DFT results

We ran r2SCAN meta-GGA on the (112̄0) surface plane of RhAl₃ [P6₃/mmc] (6.4 Å film) and found that its DOS near EF (about ±0.2 eV) is 0.325 states/eV per atom.
We ran r2SCAN meta-GGA on the (100) surface plane of SrLaCo [Cmcm] (7.8 Å film) and found that its DOS near EF (about ±0.2 eV) is 0.929 states/eV per atom, its DOS spin polarization near EF is -13.56 % and its largest atomic spin magnetic moment is 1.677 μ_B.
We ran TM on palladosilicide (palladium silicide) (-0.75% uniaxial strain along [11-20]) and found that its DOS near EF (about ±0.2 eV) is 0.214 states/eV per atom.
When Mg3Ca [I4/mmm] is calculated with HSE06 hybrid DFT, the DOS near EF (about ±0.2 eV) is 0.516 states/eV per atom.